Compound & Space group & System & Theory & Remark & Result \\
\hline
Al23B50 & P-1 & - & r²SCAN & - & shortest B–B bond length 1.72 Å; distance between the nearest aluminum and boron atoms 2.29 Å \\
La₂Pt₃AuAl₄ & P-4m2 & neutral Au-site vacancy (V_Au), 40-atom cell & r²SCAN & - & mean outward relaxation of the nearest neighbours around the defect -0.189 Å; greatest distance moved by any host atom 0.211 Å \\
YAl7N8 & Cm & Y on Al's site, site 2a at 0.1 0 0.67, in the growth that favours it most & r2SCAN with HSE06 band edges & - & formation energy with the Fermi level at midgap 1.09 eV \\
Cs₂SrMg₂S₄ & C2/m & - & r²SCAN & without LO-TO splitting & highest-frequency Γ mode without LO–TO splitting 391 cm-1 \\
Pd2VO6 & P42/mnm & - & r²SCAN & - & magnetic moment per atom 0.00 Bohr magnetons per atom \\
CaSiP2O8 & C2/m & - & HSE & - & atomic volume 11.1 Å³ per atom \\
RaSnF4 & P4/nmm & - & r2SCAN+rVV10 & - & EFG Vzz (Ra) 0.96 ×10²¹ V/m²; asymmetry parameter η of the Ra EFG tensor 0.00; EFG Vzz (Sn) -25.0 ×10²¹ V/m²; asymmetry parameter η of the Sn EFG tensor 0.00 \\
Sc2Pd3In2 & R-3m & - & r²SCAN & - & perceptual lightness L* 77; color coordinate a* -1; b* coordinate in CIELAB colour space 5; CIE 1976 a,b chroma 5 \\